GFN1-xTB (tight binding) run on As2 In3 P1 (P6₃mc, hexagonal) finished: lowest optical phonon at the zone centre (negative if imaginary) = 18.54 cm⁻¹
r2SCAN run on Ca1 Mo2 O5 (P2₁/m, monoclinic), (100) plane strained biaxially by -1.5% finished: lowest optical phonon at the zone centre (negative if imaginary) = -203.7 cm⁻¹
PBEsol run on ordered Al₀.₂₅Sc₀.₂₅In₀.₅N (Cm, monoclinic) finished: lowest optical phonon at the zone centre (negative if imaginary) = 133.7 cm⁻¹, mean electronic relative permittivity = 8.548, long-wavelength refractive index (mean over directions) = 2.924
PET-OMat-S (machine-learned potential) run on Y3AsTe2 (P-3m1), +0.75% biaxial strain in the (0001) plane finished: lowest optical phonon at the zone centre (negative if imaginary) = 76.90 cm⁻¹
PBEsol run on ordered Sc₀.₅In₀.₅N (I4₁/amd, tetragonal) finished: lowest optical phonon at the zone centre (negative if imaginary) = 140.6 cm⁻¹, mean electronic relative permittivity = 9.540, mean lattice thermal conductivity at 300 K = 12.13 W/(m K), lattice thermal conductivity across the c axis at 300 K = 12.49 W/(m K), lattice thermal conductivity along the c axis at 300 K = 11.39 W/(m K), mean lattice thermal conductivity at 300 K with a single isotope of each element = 12.13 W/(m K)
PBEsol run on 15R-zinc sulfide (R3m, rhombohedral) finished: lowest optical phonon at the zone centre (negative if imaginary) = 48.22 cm⁻¹
PBEsol run on Al2 Ca1 O6 Sn1 (R3, rhombohedral) finished: lowest optical phonon at the zone centre (negative if imaginary) = 177.8 cm⁻¹, mean electronic relative permittivity = 3.993, long-wavelength refractive index (mean over directions) = 1.998, birefringence (extraordinary less ordinary index) = -0.073
r2SCAN run on Al3 N6 Sc2 Y1 (P3̄m1, trigonal) finished: lowest optical phonon at the zone centre (negative if imaginary) = 108.2 cm⁻¹, mean lattice thermal conductivity at 300 K = 8.729 W/(m K), lattice thermal conductivity across the c axis at 300 K = 9.211 W/(m K), mean lattice thermal conductivity at 300 K with a single isotope of each element = 8.731 W/(m K)
BEEF-vdW run on Ga2 S5 Zn2 (P3̄m1, trigonal) finished: lowest optical phonon at the zone centre (negative if imaginary) = -111.0 cm⁻¹
vdW-DF run on Ge1 Na1 Sb1 (R3m, rhombohedral) finished: lowest optical phonon at the zone centre (negative if imaginary) = 83.95 cm⁻¹
PBEsol run on Cd1 Cu2 Ge1 Se3 Te1 (Cm, monoclinic) finished: lowest optical phonon at the zone centre (negative if imaginary) = 43.34 cm⁻¹
SevenNet-l3i5 (machine-learned potential) run on ordered Ga₀.₂In₀.₈N (I4/m, tetragonal) finished: lowest optical phonon at the zone centre (negative if imaginary) = -157.6 cm⁻¹
HSE06 run on Ti3Mo (Immm) finished: lowest optical phonon at the zone centre (negative if imaginary) = 115.2 cm⁻¹
r2SCAN run on Cd2 Ir3 Zr2 (R3̄m, rhombohedral), uniaxial [11̄00] strain of -2.4% finished: lowest optical phonon at the zone centre (negative if imaginary) = 71.71 cm⁻¹
r2SCAN run on TiNb2 (Cmmm) finished: lowest optical phonon at the zone centre (negative if imaginary) = 93.55 cm⁻¹
PBEsol run on Al3 Ti4 (P6/mmm, hexagonal) finished: lowest optical phonon at the zone centre (negative if imaginary) = 162.3 cm⁻¹
PET-MAD-S 1.6 (machine-learned potential) run on GaSb (gallium antimonide), under +3.6% shear between [001] and [110] finished: lowest optical phonon at the zone centre (negative if imaginary) = 218.3 cm⁻¹
EAM (force field) run on Au1 Cu2 Pd1 Pt1 (Cm, monoclinic) finished: lowest optical phonon at the zone centre (negative if imaginary) = 93.79 cm⁻¹
HSE03 run on Si5CGe4 (I-4m2) finished: lowest optical phonon at the zone centre (negative if imaginary) = 82.91 cm⁻¹
PET-MAD-S 1.6 (machine-learned potential) run on chalcopyrite zinc tin nitride (I4̄2d, tetragonal), (001) plane strained biaxially by +0.5% finished: lowest optical phonon at the zone centre (negative if imaginary) = 147.1 cm⁻¹
PBEsol run on Ag1 La6 Mg5 (Cmmm, orthorhombic) finished: lowest optical phonon at the zone centre (negative if imaginary) = 26.61 cm⁻¹
PBEsol run on Cs4 H4 S3 Te1 (Cm, monoclinic), with the lattice vectors of Rb₄H₄TeS₃ finished: lowest optical phonon at the zone centre (negative if imaginary) = 24.01 cm⁻¹
r2SCAN run on ordered Pt₂Ge₀.₅Si₀.₅ (P4/mmm, tetragonal) finished: lowest optical phonon at the zone centre (negative if imaginary) = 73.20 cm⁻¹
PBEsol run on SrAgAs (P-6m2) finished: lowest optical phonon at the zone centre (negative if imaginary) = 72.54 cm⁻¹